Calculations on ZrFeSi [P4/nmm] with r²SCAN yield a color coordinate L* of 76, a CIELAB a* of 2, a colour coordinate b* of 9 and a chroma in the CIE L*a*b* colour space of 9.
Calculations on C18H10Cl2O2S2 [P-1] with r²SCAN+rVV10 yield a m_n* at 13° to the bc-plane normal of 5.0 m_e, an electron effective mass at 17° from [1−11] of 17 m_e and an electron effective mass at 6° from [1−1−1] of 24 m_e.
With r²SCAN, we obtain for the (010) surface of Fe3Pd2Pt [Cmmm] (FePd-terminated, with FePt beneath) a work function of 4.50 eV.
With r²SCAN, we obtain for pyrite-type iron diselenide a calculated band gap of 0.46 eV. In experiments on FeSe2 (orthorhombic, Pnnm), the band gap is 1.0 eV.